First-principles data

r²SCAN+rVV10 with HSE06 band edges predicts that the cadmium sulfide (10-10) [P6_3mc]/cadmium selenide (10-10) [P6_3mc] heterojunction has a valence offset (film less substrate) of -0.55 eV and a conduction offset (film less substrate) of 0.18 eV.